Computed values

| crystal | symmetry | functional | result |
|---|---|---|---|
| tungsten molybdenum carbide WMoC | I-4m2 | PET-OMAD-S (machine-learned potential) | conventional cell volume (Z = 4) 147.0 Å³ |
| GaAl3AsSb3 | P3m1 | PBEsol+D3(BJ) | unit cell volume 213.6 Å³; number of formula units Z 1; volume per atom 26.70 Å³ |
| SrCd2O3 | Immm | r²SCAN | volume of the unit cell (12 atoms) 171.4 Å³; volume per atom 14.28 Å³ |
| rubidium hafnium bromide Rb2HfBr6 | P63mc | r²SCAN+rVV10 | unit cell volume 587.3 Å³; number of formula units Z 2; volume per atom 32.63 Å³ |
| Ca2C2AsN3 | C2 | optB86b-vdW | unit cell volume 313.9 Å³; number of formula units Z 2; volume per atom 19.62 Å³ |
| Mg4TaNb3N8 | R-3m | r²SCAN | volume of the conventional unit cell (hexagonal axes) 500.2 Å³; number of formula units Z 3 |
| LiRh2Si | Fm-3m | SCAN | volume of the unit cell 186.0 Å³; number of formula units Z 4; volume per atom 11.62 Å³ |
| Ba-Tl compound BaTl2 | Imma | r²SCAN | conventional cell volume 411.9 Å³; number of atoms in the cell 12 |
| Cu2Al3 | P-3m1 | SevenNet-0 (machine-learned potential) | unit cell volume 74.51 Å³; number of atoms in the cell 5 |
| SrCaCl4 | R-3m | MACE-MPA-0 (machine-learned potential) | volume of the unit cell (hexagonal axes, 18 atoms) 492.6 Å³; volume per atom 27.37 Å³ |
| Fe-Ir compound Fe15Ir | Pm-3m | r²SCAN | volume of the conventional unit cell 191.4 Å³; number of formula units Z 1 |
| barium manganese fluoride (BaMnF4) | Cmc21 | r²SCAN | cell volume V 380.2 Å³; number of formula units Z 4; volume per atom 15.84 Å³ |
| ZnAl2GeAs4 | P2221 | HSE06 | volume of the conventional unit cell 365.4 Å³; number of atoms in the cell 16; volume per atom 22.84 Å³ |
| Co2Mo5N8 | P2/m | r²SCAN | unit cell volume 152.4 Å³; number of formula units Z 1 |
| barium strontium hafnium oxide Ba2SrHf2O7 | I4/mmm | HISS+SOC | unit-cell volume (24 atoms) 368.8 Å³; volume per atom 15.37 Å³ |
| LaAgOSe | P4/nmm | SevenNet-l3i5 (machine-learned potential) | volume of the unit cell (Z = 2) 163.2 Å³ |
| Pd-Au-Cu-Sn compound Pd2AuCuSn4 | P-3m1 | SG4 | volume of the unit cell 158.9 Å³; number of formula units Z 1 |
| strontium cadmium yttrium telluride SrCd2YTe4 | Cmmm | MACE-MPA-0 (machine-learned potential) | volume of the conventional unit cell 522.5 Å³; number of atoms in the cell 16 |
| ScZrSiGeAs2 | Pmm2 | PBEsol | unit cell volume 108.5 Å³; number of atoms in the cell 6; volume per atom 18.08 Å³ |
| Ca-Ag-Pt compound Ca2AgPt3 | R-3m | PBEsol | cell volume V (hexagonal axes, Z = 3) 339.2 Å³ |
| gallium hafnium oxide GaHf2O4 | P21/m | r²SCAN | unit cell volume (Z = 10) 896.7 Å³ |
| anticotunnite magnesium silicide | - | BEEF-vdW | unit-cell volume (Z = 4) 236.0 Å³; volume per atom 19.67 Å³ |
| hafnium titanium nitride HfTiN2 | C2/m | LDA | unit-cell volume 163.5 Å³; number of formula units Z 4 |
| Hf4CO | Cmmm | MACE-MPA-0 (machine-learned potential) | unit cell volume (Z = 2) 189.9 Å³ |